Task: estimate the PBEsol result for interstitial C in ScNi4Si (Cmmm).
Answer: C–host binding energy for a single guest atom -1.60 eV, lattice volume expansion due to a single carbon interstitial 9.9 Å³ and change in total magnetic moment of the cell on adding one C atom 0.00 μB